Calculated properties

## rhombohedral Bi₃ScO₆ in #148, O monovacancy (V_{O}), 18f site, fractional coordinates 0.05, 0.2, 0.39
r2SCAN with HSE06 band edges results
remark: further charges may be stable
ZPL (h⁺ capture at q = 0): 1.96 eV
relaxation energy E_rel (hole capture, initial charge 0): 0.68 eV
mean phonon energy of the q → q + 1 hole-capture transition with q = 0: 43 meV
S (Huang–Rhys, lower bound) for h⁺ capture at q = 0: 15.9
classical barrier for nonradiative hole capture in charge state 0: 0.61 eV
vertical emission energy for radiative hole capture by the 0 state: 1.29 eV

## monoclinic Mg₂TeSe in #8, interstitial Te (Teᵢ)
r2SCAN+rVV10 with HSE06 band edges results
zero-phonon line energy E_ZPL for capture of an electron by the defect with charge +2: 2.11 eV
Franck–Condon relaxation energy on electron trapping by the +2 charge state: 0.86 eV
peak emission energy E_em for electron capture at charge +2 (if radiative): 1.25 eV
full width at half maximum of the emission band at 300 K for electron capture at charge +2: 0.50 eV

## orthorhombic La₄Bi₂S₉ in #62, Bi-on-S antisite defect (Bi_{S}), Wyck. 4c, x/a = 0.44, y/b = 0.25, z/c = 0.21
r2SCAN+rVV10 with HSE06 band edges results
remark: further charges may be stable
ZPL (h⁺ capture at q = -1): 1.07 eV
relaxation energy E_rel (hole capture, initial charge -1): 0.38 eV
mean phonon energy of the q → q + 1 hole-capture transition with q = -1: 24 meV
S (Huang–Rhys, lower bound) for h⁺ capture at q = -1: 16.1
classical barrier for nonradiative hole capture in charge state -1: 0.30 eV
vertical emission energy for radiative hole capture by the -1 state: 0.68 eV

## Ba5Si2N6 in P212121, C on N's site, site 4a at 0.06 0.82 0.39
r2SCAN with HSE06 band edges results
ZPL (h⁺ capture at q = -1): 1.54 eV
relaxation energy E_rel (hole capture, initial charge -1): 0.42 eV
mean phonon energy of the q → q + 1 hole-capture transition with q = -1: 55 meV
S (Huang–Rhys, lower bound) for h⁺ capture at q = -1: 7.6
classical barrier for nonradiative hole capture in charge state -1: 0.75 eV
vertical emission energy for radiative hole capture by the -1 state: 1.12 eV

## cubic Mg₆GeO₈ in #225, Cl-for-O substitution (Cl_{O}), Wyck. 24e, frac. coords [0.23, 0, 0]
r2SCAN with HSE06 band edges results
remark: further charges may be stable
ZPL (h⁺ capture at q = -1): 5.10 eV
relaxation energy E_rel (hole capture, initial charge -1): 1.53 eV
mean phonon energy of the q → q + 1 hole-capture transition with q = -1: 58 meV
S (Huang–Rhys, lower bound) for h⁺ capture at q = -1: 26.5
classical barrier for nonradiative hole capture in charge state -1: 2.09 eV
vertical emission energy for radiative hole capture by the -1 state: 3.58 eV

## monoclinic Ca₄Ta₂O₉ in #14, N-for-O substitution (N_{O}), Wyck. 4e, frac. coords [0.48, 0.21, 0.22]
r2SCAN with HSE06 band edges results
remark: further charges may be stable
zero-phonon line energy E_ZPL for capture of an electron by the defect with charge 0: 3.37 eV
Franck–Condon relaxation energy on electron trapping by the 0 charge state: 1.39 eV
mean energy of the phonons coupled to electron capture by a center of charge 0: 55 meV
Huang–Rhys factor (lower bound) for electron capture in the 0 charge state: 25.2
peak emission energy E_em for electron capture at charge 0 (if radiative): 1.98 eV

## orthorhombic InAsSe₃ in #36, Ce-for-In substitution (Ce_{In})
r2SCAN+rVV10 with HSE06 band edges results
remark: further charges may be stable
ZPL (h⁺ capture at q = 0): 0.41 eV
relaxation energy E_rel (hole capture, initial charge 0): 0.16 eV
vertical emission energy for radiative hole capture by the 0 state: 0.24 eV
full width at half maximum of the emission band at 300 K for hole capture at charge 0: 0.22 eV

## MgHg2CdTe4 in I-42m, Te vacancy
r2SCAN+rVV10 with HSE06 band edges results
zero-phonon line energy E_ZPL for capture of an electron by the defect with charge -1: 0.56 eV
Franck–Condon relaxation energy on electron trapping by the -1 charge state: 0.99 eV
mean energy of the phonons coupled to electron capture by a center of charge -1: 6 meV
Huang–Rhys factor (lower bound) for electron capture in the -1 charge state: 167.7
classical electron capture barrier for charge state -1: 0.05 eV

## Ta3N5 in Cmcm, interstitial Ta
r2SCAN with HSE06 band edges results
remark: further charges may be stable
ZPL (h⁺ capture at q = +4): 1.56 eV
relaxation energy E_rel (hole capture, initial charge +4): 0.37 eV
vertical emission energy for radiative hole capture by the +4 state: 1.19 eV
full width at half maximum of the emission band at 300 K for hole capture at charge +4: 0.40 eV

## calcite-type InBO₃, Be-for-B substitution (Be_{B})
r2SCAN with HSE06 band edges results
remark: further charges may be stable
zero-phonon line energy E_ZPL for capture of an electron by the defect with charge 0: 3.07 eV
Franck–Condon relaxation energy on electron trapping by the 0 charge state: 1.12 eV
mean energy of the phonons coupled to electron capture by a center of charge 0: 70 meV
Huang–Rhys factor (lower bound) for electron capture in the 0 charge state: 16.0
classical electron capture barrier for charge state 0: 0.85 eV
peak emission energy E_em for electron capture at charge 0 (if radiative): 1.95 eV

## YAP (YAlO₃), O monovacancy (V_{O}), Wyck. 4c, x/a = 0.48, y/b = 0.25, z/c = 0.58
r2SCAN with HSE06 band edges results
remark: further charges may be stable
zero-phonon line energy E_ZPL for capture of an electron by the defect with charge +2: 3.88 eV
Franck–Condon relaxation energy on electron trapping by the +2 charge state: 1.22 eV
mean energy of the phonons coupled to electron capture by a center of charge +2: 62 meV
Huang–Rhys factor (lower bound) for electron capture in the +2 charge state: 19.6
classical electron capture barrier for charge state +2: 1.45 eV
peak emission energy E_em for electron capture at charge +2 (if radiative): 2.66 eV

## Ag6W3O8(TeO3)4 in C2/c, Ag vacancy, site 8f at 0.18 0.18 0.98
r2SCAN with HSE06 band edges results
remark: further charges may be stable
zero-phonon line energy E_ZPL for capture of an electron by the defect with charge 0: 3.00 eV
Franck–Condon relaxation energy on electron trapping by the 0 charge state: 0.73 eV
mean energy of the phonons coupled to electron capture by a center of charge 0: 57 meV
classical electron capture barrier for charge state 0: 1.76 eV
peak emission energy E_em for electron capture at charge 0 (if radiative): 2.27 eV
full width at half maximum of the emission band at 300 K for electron capture at charge 0: 0.54 eV